First-principles data

| Compound | Symmetry | Functional | Result |
|---|---|---|---|
| CuNb₂O₆ (copper niobium oxide) | #2 | HSE06 | highest Cu on-site moment magnitude within atom-centered spheres 0.76 μB |
| scheelite-type BaMoO4 | I41/a | PBEsol | elastic stiffness c33 84.6 GPa; elastic stiffness c44 27.5 GPa; elastic stiffness c66 33.8 GPa |